{"compound": "La2CoAl4Ge2", "space_group": "I4/mmm", "method": "r²SCAN", "principal EFG component Vzz at the Ge site [×10²¹ V/m²]": 1.37, "asymmetry parameter η of the Ge EFG tensor": 0.00, "Ge quadrupolar coupling constant CQ (absolute value) [MHz]": 6.50, "highest ν_NQR(Ge) [MHz]": 1.08}
{"compound": "Ag4SnP10", "space_group": "R3m", "method": "r²SCAN", "Ag RMS displacement per axis at 298 K [angstrom]": 0.110, "Sn RMS displacement per axis at 298 K [angstrom]": 0.095, "P RMS displacement per axis at 298 K [angstrom]": 0.088}
{"compound": "CuAlZrS4", "space_group": "Imma", "system": "T = 300 K", "method": "r²SCAN", "Λ_median of heat-carrying phonons [nm]": 53, "median vg of heat-carrying phonons [km s⁻¹]": 2.8, "median phonon scattering time for heat-carrying modes [ps]": 16}
{"compound": "Mn3O2F4", "space_group": "Pmn21", "method": "r²SCAN+U", "Curie temp. [K]": 198, "mean-field transition temperature TMF [K]": 367, "Curie–Weiss temperature [K]": 354, "width of the magnon spectrum [meV]": 77, "spin-wave exchange stiffness D [meV Å²]": 44, "exchange stiffness A [pJ/m]": 2.2}
{"compound": "CaLaPd5P2", "space_group": "P4/mmm", "method": "r²SCAN", "average net Bader charge per Ca atom [e]": 1.35, "average net Bader charge per La atom [e]": 1.67, "average net Bader charge per Pd atom [e]": -0.43, "average net Bader charge per P atom [e]": -0.44}
{"compound": "Sm2Mn3Sb4S12", "space_group": "C2/m", "method": "vdW-DF2", "formation energy [eV per atom]": -0.89}
{"compound": "Zn2InGa5", "space_group": "Immm", "method": "r²SCAN", "average volume of zinc atoms by Bader partitioning [Å³]": 16.2, "average volume of indium atoms by Bader partitioning [Å³]": 24.3, "average volume of gallium atoms by Bader partitioning [Å³]": 18.3}
{"compound": "Pu5Os3", "space_group": "I4/mcm", "method": "r²SCAN", "Fermi-level DOS including spin-orbit effects [per eV per atom]": 1.60}
{"compound": "C10H10FeN4O10", "space_group": "P-1", "system": "at 3 gigapascals", "method": "HSE", "net magnetization [μB per atom]": 0.11}
{"compound": "MnCl3", "space_group": "C2/c", "method": "r²SCAN+U+rVV10 shifted to the HSE06 gap", "index of refraction at 37° to the a-axis for a wavelength of 589 nm": 1.89, "refractive index n for 589 nm light polarised at 41° to the c axis": 2.47, "refractive index nb at 589 nm": 2.65}
{"compound": "KEuI3", "space_group": "Cmcm", "method": "r²SCAN+rVV10 shifted to the HSE06 gap", "n(0)": 1.82, "high-frequency relative permittivity": 3.32, "589 nm refractive index": 1.87, "long-wavelength Δn": 0.027, "double refraction for 589 nm light": 0.041, "V-number": 23}
{"compound": "BaLaAuTe3", "space_group": "Cmcm", "method": "r²SCAN+rVV10 shifted to the HSE06 gap", "n (E ∥ a, λ = 589 nm)": 3.62, "refractive index nb at 589 nm": 3.47, "refractive index along the c axis at 589 nm": 3.47}
{"compound": "Si27Al5Zr3.5Y3.1O38.1N23.3 glass", "method": "r²SCAN+rVV10", "remark": "a learned potential made the glass", "harmonic phonon specific heat at 500 K [J g⁻¹ K⁻¹]": 0.827, "harmonic phonon specific heat at 600 K [J g⁻¹ K⁻¹]": 0.878}
{"compound": "La(CN2)F", "space_group": "Cmcm", "system": "hole transport", "method": "HSE06+SOC", "thermoelectric power (TEP) at 600 K with doping of 1e+18 per cubic centimetre [μV/K]": 582, "thermoelectric power (TEP) at 600 K with doping of 1e+19 per cubic centimetre [μV/K]": 385, "thermoelectric power (TEP) at 600 K with doping of 1e+20 per cubic centimetre [μV/K]": 197, "thermoelectric power (TEP) at 600 K with doping of 1e+21 per cubic centimetre [μV/K]": 64}
{"compound": "TiNb2Mo3", "space_group": "Cmmm", "system": "+1.5% biaxial strain in (010), no Poisson relaxation", "method": "BEEF-vdW", "calculated band-gap energy [eV]": 0.00}
{"compound": "TaAs2", "space_group": "C2/m", "system": "shear strain of +1.5% between the [010] and [001] directions", "method": "LDA", "strain energy per atom [meV/atom]": 1.407, "shear stress [GPa]": 1.718}